Simulation summary

Q: What does PBEsol give for KScTi2O6 [Amm2]?
A: The unit-cell volume (Z = 2) is 234.4 Å³ and the volume per atom is 11.72 Å³.

Q: What does r2SCAN give for Hf3NbCo8 [R3m]?
A: The unit-cell volume (hexagonal axes, Z = 3) is 484.6 Å³.

Task: estimate the r2SCAN+U result for FeTiO3 [P-1].
Answer: unit cell volume (10 atoms) 106.2 Å³

Q: What does PET-OMat-S (machine-learned potential) give for Ca2PdCu [Fm-3m]?
A: The unit cell volume is 357.2 Å³ and the number of formula units Z is 4.

Task: estimate the r2SCAN result for Sr2CuWO6 [I4/m].
Answer: unit cell volume 248.4 Å³, number of atoms in the cell 20 and volume per atom 12.42 Å³

Task: estimate the r2SCAN result for Ba2SiTe4 [P2_1/m].
Answer: volume of the unit cell 535.8 Å³ and number of atoms in the cell 14

Q: What does r2SCAN give for SnCdHg3S5 [R3m]?
A: The volume of the unit cell (hexagonal axes) is 818.9 Å³ and the number of atoms in the cell is 30.

Task: estimate the AM05 result for LaAlIn2O6 [R-3].
Answer: volume of the conventional unit cell (hexagonal axes, Z = 3) 422.0 Å³ and volume per atom 14.07 Å³

Task: estimate the HSE06 result for Y6Pt3Al2Ga [C2].
Answer: cell volume (Z = 2) 558.6 Å³ and volume per atom 23.27 Å³

Task: estimate the PBEsol result for NaCu7O4 [P2/m].
Answer: unit cell volume 159.6 Å³, number of atoms in the cell 12 and volume per atom 13.30 Å³

Task: estimate the PBEsol result for KTaSe2 [P-6m2].
Answer: unit cell volume (4 atoms) 88.15 Å³

Q: What does PBE+D3(BJ) give for 3R-WS2 [R3m]?
A: The unit cell volume (hexagonal axes) is 156.3 Å³ and the number of formula units Z is 3.

Task: estimate the PET-OMAD-S (machine-learned potential) result for In3As2Sb [Cm].
Answer: cell volume 363.8 Å³, number of atoms in the cell 12 and volume per atom 30.32 Å³

Q: What does r2SCAN give for PbICl [Pnma]?
A: The unit cell volume (12 atoms) is 391.4 Å³.

Task: estimate the r2SCAN+U result for LaMnRhO4 [P-1].
Answer: volume of the conventional unit cell 837.2 Å³ and number of formula units Z 10

Q: What does PET-OMat-S (machine-learned potential) give for TiAu2 [I4/mmm]?
A: The conventional cell volume is 102.8 Å³ and the number of atoms in the cell is 6.